Computed values

We ran r2SCAN+U on Mn3Fe8O16 in Ama2 and found that its calculated band gap Eg is 0.6 eV.

We ran r2SCAN+rVV10 on Eu2SI2 in R-3m and found that its calculated band gap Eg is 0.1 eV.

When HfTi2Pd4Sb4 in I-42m is calculated with GW (G₀W₀@r2SCAN), the calculated band gap Eg is 0.9 eV.

When CaMnO2 in Pmmn (at 2 gigapascals) is calculated with HSEsol, the calculated band gap Eg is 2.8 eV.

We ran r2SCAN+SOC on Cu6Ga in R-3m (on the lattice of Cu6Pb) and found that its calculated band gap Eg is 0.0 eV.

When V2MoAl in Immm is calculated with HISS (remark: doubtful: it relaxed to a cell whose proportions differ from the given one's by over 8%), the calculated band gap Eg is 0.0 eV.

We ran r2SCAN meta-GGA on PbRhTeO6 in P-31c and found that its calculated band gap Eg is 0.2 eV.

We ran HSE06 hybrid DFT on the (10-10) surface of MnSn in P6/mmm (7.7 Å film) and found that its calculated band gap Eg is 0.0 eV.

We ran DFT (PBEsol) on Cs2BaZn2S4 in C2/m and found that its calculated band gap Eg is 2.1 eV.

When In2Al4P3Sb3 in P3m1 (-3% biaxial strain parallel to (11-20), zero out-of-plane strain) is calculated with DFT-LDA, the calculated band gap Eg is 0.0 eV.

When the SrScCuTe3(110) surface in Cmcm (12.1 Å thick film) is calculated with HSE06 hybrid DFT, the calculated band gap Eg is 1.4 eV.

We ran r2SCAN+rVV10 on Cs2MnGaS4 in Fddd and found that its calculated band gap Eg is 0.3 eV.